First-principles data

* Ir₇Ru₅ (space group Cm, No. 8): r²SCAN mean atoms-in-molecules (AIM) basin volume for Ru 12.8 Å³, mean atoms-in-molecules (AIM) basin volume for Ir 14.7 Å³
* La₂LuSi₂ (space group P4/mbm, No. 127): r²SCAN mean atoms-in-molecules (AIM) basin volume for La 24.9 Å³, mean atoms-in-molecules (AIM) basin volume for Lu 23.8 Å³, mean atoms-in-molecules (AIM) basin volume for Si 29.1 Å³
* CaI₈Li₆ (space group Fm-3m, No. 225): r2SCAN+rVV10 mean atoms-in-molecules (AIM) basin volume for Li 4.3 Å³, mean atoms-in-molecules (AIM) basin volume for Ca 13.9 Å³, mean atoms-in-molecules (AIM) basin volume for I 49.8 Å³
* SrZrN2 (space group I-42d): r²SCAN mean atoms-in-molecules (AIM) basin volume for Sr 18.7 Å³, mean atoms-in-molecules (AIM) basin volume for Zr 13.2 Å³, mean atoms-in-molecules (AIM) basin volume for N 19.7 Å³